Computed values

Within DFT (r2SCAN), InAlIrO6 (indium aluminum iridium oxide) (P-31c) is found to have a bulk modulus of 183 GPa.
the Hf-Fe-Zn compound Hf3FeZn (Fmmm) was studied in DFT (r2SCAN), where its states at Fermi level with spin-orbit coupling equals 0.93 per eV per atom and its cohesive energy with spin-orbit coupling equals 4.89 eV/atom.
Within TPSS, Mg4Bi2O (magnesium bismuth oxide) (I4/mmm) is found to have an energy of formation of -0.9 eV/atom.
Within DFT (r2SCAN), the Ti-Fe-Rh compound TiFeRh6 (P4/mmm) is found to have a field gradient Vzz (Ti) of -0.56 ×10²¹ V/m², a field gradient's asymmetry (Ti) of 0.14, a quadrupole coupling size (Ti) of 3.32 MHz, a highest NQR line (Ti) of 0.710 MHz, a field gradient Vzz (Fe) of -0.81 ×10²¹ V/m² and a field gradient's asymmetry (Fe) of 0.93.
the Ba-Au-In-Bi compound Ba2Au3InBi4 (P-4m2) was studied in r2SCAN+rVV10, where its resistivity times mean free path along worst axis equals 218 ×10⁻¹⁶ Ω m².
Within r2SCAN+rVV10, Rh2Ba6PBr3 (C2/m) is found to have a mean Bader basin volume (Ba) of 29.4 Å³, a mean Bader basin volume (Rh) of 38.2 Å³, a mean Bader basin volume (P) of 40.8 Å³ and a mean Bader basin volume (Br) of 42.4 Å³.
ZrSiO4 (I41/amd) (temperature: 300) was studied in Boltzmann equation in PET-MAD, on a structure that the potential relaxed and DFT didn't, where its mean lattice thermal conductivity at 300 K by the Boltzmann equation in a learned potential equals 23.39 W/(m K), its lattice thermal conductivity in its best direction at 300 K by the Boltzmann equation in a learned potential equals 29.70 W/(m K), its lattice thermal conductivity in its worst direction at 300 K by the Boltzmann equation in a learned potential equals 20.23 W/(m K), its ratio of the best direction's lattice thermal conductivity to the worst's at 300 K by the Boltzmann equation in a learned potential equals 1.47, its mean lattice thermal conductivity with one isotope of each element at 300 K by the Boltzmann equation in a learned potential equals 23.94 W/(m K) and its mean width of the phonons, as a share of their frequency, at 300 K by the Boltzmann equation in a learned potential equals 0.80 %. When it is measured, the thermal conductivity is 6.1 W/(m K) (zircon, ceramic).
Within r2SCAN+U, Ca2CrO4Cl (Pbcm) (at 600 K) is found to have an isochoric heat capacity of 2.54 MJ/(m³ K).
A (112) slab of AlSF (P42/mmc) was studied in DFT-PBEsol, where its surface energy equals 0.8 J/m2.
Within r2SCAN+rVV10, YAgTe2 (yttrium silver telluride) (P-421m) is found to have an energy above hull of 2 meV/atom, a cohesive energy of 4.21 eV/atom, a density of 6.40 g/cm³ and a formation energy with spin-orbit coupling of -1.073 eV/atom. When YAgTe2 (P-421m) is measured, the density is 6.45 g/cm³ (tetragonal, AgGdTe2 type, X-ray).
Within r2SCAN+rVV10 with HSE06 band edges, Pm-3m HoTl(110) on Pmc21 AlGaN2(100) [wurtzite (11-20)], fit 2 (remark: this method failed a lab check: a barrier's change between two metals on one substrate; 4f levels left out) is found to have an electron barrier of 1.82 eV and a hole barrier of 2.56 eV.
Ge2SiAs2 (C2/m) was studied in r2SCAN0, where its theoretical least direct gap equals 2.25 eV, its density equals 4.34 g/cm³ and its energy above competing phases equals 44 meV/atom.